Simulation summary

Ca2MgPt4Ga3 (P-4m2); r²SCAN; volume per atom 18.8 Å3/atom
ScAgSSe (Cm), -3% biaxial strain in the (010) plane; r²SCAN; lowest ω_opt(Γ) (< 0 if imaginary) 54.17 cm⁻¹
Sr2VO4Cl (Pbcm); r²SCAN; dE_g/dP -11.2 meV/GPa; calculated band-gap deformation potential dE_g/d ln V 0.61 eV; calculated logarithmic volume derivative of the minimum direct bandgap 0.61 eV; bulk modulus 54.8 GPa
Gd2TeO6 (P212121); r²SCAN; B/G ratio 2.21; speed of longitudinal sound waves 5.50 km s⁻¹; S-wave velocity V_S 2.92 km s⁻¹; mean sound speed 3.27 km s⁻¹; Debye temperature θ_D 407 K; minimal lattice thermal conductivity (k_min) 1.1 W/m-K
rocksalt lanthanum monosulfide (Fm-3m); r2SCAN+rVV10; La phonon band center 106 cm⁻¹; S phonon band center 242 cm⁻¹
AgCu2TeSe (P2_1/m); r²SCAN; ħω_p 3.11 eV; RMS Fermi velocity 4.35 ×10⁵ m/s; bulk resistivity × electron mean free path 24.0 ×10⁻¹⁶ Ω m²; ħω_p,min 1.43 eV; maximum plasma energy ħω_p 3.70 eV; resistivity–mean free path product along the best axis 15.8 ×10⁻¹⁶ Ω m²
LaZn3P3 (P6_3/m); r²SCAN; rigidity modulus 31.8 GPa; Young's modulus 81.5 GPa; Poisson ratio (ν) 0.28; crystallographic density D_x 4.52 g/cm³; bulk modulus 55.9 GPa; A_U 2.1
Na2Y2(PO4)2(SO4) (Cc); DD-RSH-CAM with spin-orbit coupling; calculated band gap 9.55 eV
cerium monosilicide (CeSi) (I4_1/amd); r²SCAN; crystallographic density D_x 5.73 g/cm³; cohesion energy 5.05 eV atom⁻¹; electronic DOS g(E_F) 0.508 per eV per atom; vs measured: CeSi (Pnma): density = 5.67 g/cm³ (X-ray density)
niobium pentafluoride (NbF5) (Pmc2_1); r2SCAN+rVV10; average Nb Bader charge 3.14 e; average F Bader charge -0.63 e
RbLaHg2Br8 (P-1); r2SCAN+rVV10; distance to the convex hull 86 meV/atom; cohesion energy 2.83 eV atom⁻¹; crystallographic density D_x 4.93 g/cm³; ΔH_f (incl. SOC) -1.296 eV atom⁻¹
W(111)/ML h-BN contact; r2SCAN+rVV10 with HSE06 band edges; n-type barrier height 2.083 eV; p-type barrier height 3.538 eV